Compound; Symmetry; Theory; Result
monoclinic FeNiB₂; P2₁/m, monoclinic; MACE-MPA-0 (machine-learned potential); "cell volume V 63.12 Å³; number of formula units Z 2"
Ba4Pt8As3P; C222; DFT-PBEsol; "cell volume V 858.3 Å³; number of formula units Z 2"
CoAgAl2; Fm-3m; DFT-PBEsol; "cell volume V 216.1 Å³; number of formula units Z 4; volume per atom 13.51 Å³"
monoclinic Rb₂AgSbO₄; P2₁/m, monoclinic; DFT-PBEsol; "cell volume V 330.1 Å³; number of atoms in the cell 16"
tetragonal TiNi; P4/nmm, tetragonal; DFT-r2SCAN; cell volume V (4 atoms) 53.78 Å³
B-V₂O₅; -; DFT-PBEsol; "cell volume V 283.0 Å³; number of formula units Z 4; volume per atom 10.11 Å³"
monoclinic Cd₃HgMgTe₅; Cm, monoclinic; DFT-PBE; "cell volume V 719.9 Å³; number of formula units Z 2"
tetragonal LiIrSb; P4/nmm, tetragonal; DFT-r2SCAN; "cell volume V 110.3 Å³; number of atoms in the cell 6"
orthorhombic ordered Cd₀.₂₅Hg₀.₂₅Mg₀.₂₅Zn₀.₂₅Se; Aem2, orthorhombic; PET-MAD-S 1.6 (machine-learned potential); cell volume V (32 atoms) 856.5 Å³
orthorhombic Cu₂GeSe₃; -; PET-MAD-S 1.6 (machine-learned potential); "cell volume V 259.4 Å³; number of atoms in the cell 12"
tetragonal LiLa₂AuO₂Se₂; P4̄m2, tetragonal; r2SCAN+D4; cell volume V (8 atoms) 153.1 Å³
TaNb2Co6Ga3; Immm; DFT-PBEsol; cell volume V (24 atoms) 305.3 Å³